Simulation summary

| compound | symmetry | system | theory | remark | γ_surf [J/m^2] |
|---|---|---|---|---|---|
| Mn3NbHfGe | P63mc | (21-30) surface | r²SCAN | - | 1.99 |
| Ca5MoN5 | Pbcm | (001) surface, ending in half a plane of Ca over N, Ca2MoN3, N and 3 Ca | r²SCAN | - | 0.97 |
| PdPtTe2Se2 | Pc | (010) surface, thickness t = 6.5 Å | PBEsol | - | 0.36 |
| Au3SbN20O56 | P-1 | (1-10) surface | r²SCAN+rVV10 | perhaps lowered by a distortion | 0.22 |
| orthorhombic Ca3AsN | - | (121) surface | r²SCAN | - | 0.94 |
| SnCs2Cl4 | I4/mmm | (211) surface | r²SCAN+rVV10 | - | 0.16 |
| GaY2LiO | P4/mmm | (101) surface | r²SCAN | - | 1.21 |
| Ga5MgO8 | F-43m | (100) surface | r²SCAN | perhaps lowered by a distortion | 0.42 |
| half-Heusler MgLiSb | F-43m | (111) surface | r²SCAN+rVV10 | may be polar | 0.65 |
| CuSiPSe | R3m | (01-12) surface | RPBE | - | 0.34 |
| InSc2N | P63/mmc | (10-10) surface, thickness t = 8.4 Å | r²SCAN | - | 1.74 |
| GaKTe2 | I4/mcm | (100) surface | r²SCAN+rVV10 | - | 0.33 |